First-principles data

r²SCAN run on monoclinic Rh3Ir4Pt2 (C2/m) finished: absorption cross section per unit volume of a small sphere in water from 400 to 700 nm = 7.0 μm²/μm³, absorption cross section per unit volume of a small sphere in water from 700 to 1350 nm = 1.6 μm²/μm³
r²SCAN run on rhombohedral LAO, Ca(La)–Ca(La) pair finished: pairing energy (Ca(La)[−1] + Ca(La)[−1] ⇌ (Ca(La)-Ca(La))[−2], positive = bound) = -0.16 eV
r²SCAN run on hexagonal YPdZn (P-62m) finished: intrinsic resistivity at 300 K = 56.0 μΩ-cm
a dielectric-dependent hybrid with spin–orbit coupling run on junction between β-Al0.75Ga1.25O3 and β-Al1.25Ga0.75O3 on a (001) β-Al1.25Ga0.75O3 substrate finished: band offset CBM(second layer) − CBM(first layer) = 0.506 eV, calculated bandgap of the first layer = 6.058 eV, calculated bandgap of the second layer = 6.701 eV
r²SCAN run on tetragonal Ta4CrMn (P4/mmm) finished: rigidity modulus = 82.5 GPa, modulus of elasticity in tension = 220 GPa, transverse contraction ratio = 0.33, theoretical density = 14.7 g/cm^3, bulk modulus = 222 GPa
r²SCAN run on orthorhombic RuSeS (Fdd2) finished: S-site Vzz = 13.9 ×10²¹ V/m², quadrupole asymmetry parameter for sulfur = 0.18, magnitude of the S quadrupole coupling constant = 23.3 MHz, highest NQR transition frequency for S = 11.7 MHz
r²SCAN run on cubic VCo (Pm-3m) finished: fractional change in magnetic moment per fractional change in volume = 0.53, bulk modulus = 211 GPa
r²SCAN run on KGdW2O8 (C2/c) finished: average K Bader charge = 0.89 e, average Gd Bader charge = 2.26 e, average W Bader charge = 3.08 e, average O Bader charge = -1.16 e